DFT results

At the SevenNet-0 (machine-learned potential) level, MgMnSi (P4/nmm) (remark: doubtful: it relaxed to a cell whose proportions differ from the given one's by over 8%) shows a cell volume V (Z = 2) of 92.27 Å³.
At the PET-OMat-S+D3(BJ) (machine-learned potential) level, W2Mo2S5Te3 (No. 8) shows a cell volume V of 501.2 Å³ and a number of formula units Z of 2.
According to DFT (PBEsol), gallium tin oxide (GaSnO3) (No. 162) has a cell volume V (Z = 2) of 147.3 Å³.
At the r2SCAN meta-GGA level, radium bismuth oxide (Ra4Bi3O10) (No. 139) shows a cell volume V (Z = 2) of 613.0 Å³.
According to PBE+U, LiFeSb2O7 (C2) has a cell volume V (22 atoms) of 295.2 Å³.
According to MS-PBEl, calcium platinum boride (CaPt3B2) (No. 191) has a cell volume V of 83.22 Å³ and a number of atoms in the cell of 6.
According to r2SCAN meta-GGA, TaNb2B6 (P6/mmm) has a cell volume V (Z = 1) of 82.71 Å³.
At the r2SCAN meta-GGA level, cobalt nickel silicide (Co3NiSi2) (No. 115) shows a cell volume V (Z = 1) of 71.33 Å³.